{"formula": "SbO(AsO4)", "sg": "P212121", "case": "at 300 K", "xc": "r²SCAN", "heat-carrier mean free path (median) [nm]": 56, "thermal-conductivity-weighted median phonon group velocity [km s⁻¹]": 2.9, "thermal-conductivity-weighted median phonon lifetime [ps]": 18}
{"formula": "ZnMnFe4O8", "sg": "#216", "case": "at T = 600 K", "xc": "r²SCAN+U", "heat-carrier mean free path (median) [nm]": 60, "thermal-conductivity-weighted median phonon group velocity [km s⁻¹]": 3.5, "thermal-conductivity-weighted median phonon lifetime [ps]": 14}